{"formula": "trigonal Ta2K3AsO9", "sg": "P-3m1, No. 164", "xc": "r2SCAN+D3(BJ)-ATM", "conduction-band effective mass [mₑ]": 0.70}
{"formula": "orthorhombic intermetallic YMnAl3", "sg": "Pnma, No. 62", "xc": "r2SCAN", "shear modulus [GPa]": 54.2, "Young's modulus (Y) [GPa]": 132, "Poisson's ratio ν": 0.22, "theoretical density [g cm⁻³]": 3.99, "bulk modulus (K) [GPa]": 77.5, "Ranganathan–Ostoja-Starzewski anisotropy index": 0.22}
{"formula": "tetragonal HgAg2GeTe4", "sg": "I-4, No. 82", "case": "neutral silver-site vacancy (site 2 of 2), 32-atom cell, from the pure elements", "xc": "SevenNet-0+D3(BJ) (machine-learned potential)", "formation energy E_f [eV]": 0.21}
{"formula": "rhombohedral In4As3Sb", "sg": "R3m, No. 160", "xc": "AM05", "remark": "doubtful: it includes the strain energy of another functional's geometry", "formation enthalpy [eV/atom]": -0.17}